Formula  Space group  System  Functional  Result
orthorhombic CaAs2  Pnma  (001) slab, 20.7 Å film  r2SCAN+D3(BJ)+SOC  workfunction 3.46 eV
C4H10N2O4  Pccn  +2% biaxial strain in the (010) plane, other dimensions held  rVV10  CBM effective mass 3.11 m₀
monoclinic Lu3BiO3  C2/m  -  r²SCAN  electron effective mass at 3° from [101] 2.0 m₀; electron effective mass along the b axis 2.8 m₀; electron effective mass at 10° from [10−1] 16 m₀
rhombohedral NaAl11O17  R3m  -  r²SCAN  formation energy from the elements -3.22 eV atom⁻¹